Calculated properties

| Formula | Space group | Functional | Result |
|---|---|---|---|
| trigonal Sc2O | P-3m1 | DFT-r2SCAN | unit cell volume (Z = 1) 46.73 Å³; volume per atom 15.58 Å³ |
| orthorhombic La2CuNi2 | Immm | vdW-DF3-opt1 | unit cell volume (Z = 2) 190.9 Å³ |
| trigonal Pt3Ni2 | P-3m1 | DFT-PBE | unit cell volume 74.38 Å³; number of formula units Z 1 |
| orthorhombic KNaGa2Sb8 | Pmn2_1 | r2SCAN+rVV10 | unit cell volume 752.2 Å³; number of formula units Z 2; volume per atom 31.34 Å³ |
| rhombohedral NaScZr2N4 | R-3m | DFT-PBEsol | unit cell volume (hexagonal axes, Z = 3) 295.7 Å³ |
| Nb6CN2 | P-31m | DFT-r2SCAN | unit cell volume (Z = 1) 122.8 Å³ |
| Cs2BaZnCdS4 | Cm | PET-OMat-S (machine-learned potential) | unit cell volume 585.0 Å³; number of atoms in the cell 18; volume per atom 32.50 Å³ |
| InAlO3 | R3c | DFT-r2SCAN | unit cell volume (hexagonal axes, 30 atoms) 305.2 Å³; volume per atom 10.17 Å³ |
| monoclinic Sn3Se4S | C2/m | r2SCAN+rVV10 | unit cell volume 1040 Å³; number of formula units Z 4 |
| simple cubic Sb | - | r2SCAN+rVV10 | unit cell volume 29.23 Å³; number of atoms in the cell 1 |
| cubic LaGdAl4 | F-43m | DFT-r2SCAN | unit cell volume 515.5 Å³; number of formula units Z 4 |
| hexagonal Zr6SnBi2 | P-62m | HISS | unit cell volume (Z = 1) 209.7 Å³ |
| hexagonal EuCdSn | P-62m | r2SCAN+rVV10 | unit cell volume (Z = 3) 244.1 Å³; volume per atom 27.12 Å³ |
| Ba2MgAlN3 | P-1 | DFT-r2SCAN | unit cell volume 241.6 Å³; number of atoms in the cell 14 |
| triclinic CeBN2 | P-1 | DFT-r2SCAN | unit cell volume 294.2 Å³; number of atoms in the cell 24; volume per atom 12.26 Å³ |
| hexagonal KTi2Mo7S18 | P-6m2 | DFT-r2SCAN | unit cell volume 687.4 Å³; number of atoms in the cell 28 |
| LaCo2AlO5 | P-1 | DFT-HSE06 | unit cell volume 567.5 Å³; number of formula units Z 6 |
| half-Heusler TiNiGe | F-43m | DFT-PBEsol | unit cell volume 174.9 Å³; number of formula units Z 4; volume per atom 14.58 Å³ |
| tetragonal SrAgTiNbO6 | I-4 | DFT-r2SCAN | unit cell volume 241.8 Å³; number of atoms in the cell 20 |
| orthorhombic Ta3V2 | Fmmm | DFT-r2SCAN | unit cell volume (Z = 4) 323.7 Å³ |
| tetragonal Ga4N2PAs | I-42m | DFT-PBEsol | unit cell volume (16 atoms) 254.0 Å³; volume per atom 15.87 Å³ |
| YMnO3 | P63cm | rev-vdW-DF2 | unit cell volume (Z = 6) 369.9 Å³; volume per atom 12.33 Å³ |
| tetragonal Ca2Sn5Ge | P4/mmm | DFT-r2SCAN | unit cell volume 204.3 Å³; number of formula units Z 1 |
| hcp Fe | P6_3/mmc | DFT-r2SCAN | unit cell volume 24.34 Å³; number of atoms in the cell 2 |